Computed values

According to r2SCAN, Hf2ZrTiO8 (Cmm2) (-2.4% biaxial strain in the (001) plane) has a lowest optical phonon frequency at Γ (imaginary shown as negative) of 64.22 1/cm, an average ε_∞ of 5.066 and a zero-frequency electronic refractive index (directional average) of 2.251. At the HSE06 level, AuIn3O6 (P-1) shows a calculated band gap of 2.63 eV. At the r2SCAN level, TiPd2Pt5 intermetallic (Pbam, no. 55) shows an absolute value of eQV_zz/h at the palladium nucleus of 43.9 MHz and a highest ν_NQR(Pd) of 13.1 MHz. According to r2SCAN+U, the aluminum chromium molybdenum oxide AlCrMoO6 (P42nm, no. 102) has an elastic shear modulus of 121 GPa, a modulus of elasticity in tension of 309 GPa, a Poisson's ratio of 0.27, a crystallographic density D_x of 5.02 g/cm^3, a K of 227 GPa and a universal elastic anisotropy index of 1.4. At the r2SCAN level, the lutetium cobalt iodide Lu2Co2I (P63/mmc, no. 194) shows a crystallographic density D_x of 8.86 g/cm^3, a signed distance to the hull of all other phases (positive above) of 31 meV per atom, a cohesive energy of 4.42 eV/atom and a total DOS at the Fermi energy of 0.34 per eV per atom. According to r2SCAN, ordered Mg0.25Cd0.25Zn0.5O (I-42m, no. 121) has an E_f of -1.80 eV/atom. According to HSE06, the tin sulfide SnS (Pm-3m, no. 221) has an electronic density of states near the Fermi level (within about 0.2 eV) of 0.372 states/eV per atom and a mean magnitude of the group velocity on the Fermi surface of 6.512 10⁵ m/s. At the r2SCAN level, Sr8RhAgAu2 intermetallic (P2/m, no. 10) shows an electric field gradient V_zz at Ag of 1.67 ×10²¹ V/m² and a (V_xx − V_yy)/V_zz at the Ag site of 0.63. At the r2SCAN level, SrPd3Hf4O12 (Im-3) shows a (V_xx − V_yy)/V_zz at the O site of 0.35, an absolute value of eQV_zz/h at the oxygen nucleus of 4.38 MHz and a highest ν_NQR(O) of 1.29 MHz. According to r2SCAN, non-crystalline Zr62N38 (remark: a learned potential made the glass; some cells are partly ordered) has a mass density ρ_m of 6.46 g/cm^3. According to r2SCAN+rVV10 shifted to the HSE06 gap, UO2Cl (Cmcm, no. 63) has a n_a(589 nm) of 2.07, a b-axis refractive index at 589 nm of 2.02 and a refractive index along the c axis at 589 nm of 2.18. At the r2SCAN+rVV10 with HSE06 band edges level, Se on Si's site in Ca2SiSe4 (Pnma) (remark: further charges may be stable) shows a number of unpaired electrons per defect of charge +2 of 0.00, a number of unpaired electrons per defect of charge 0 of 0.00, a number of unpaired electrons per defect of charge -1 of 1 and a number of unpaired electrons per defect of charge -2 of 0.00.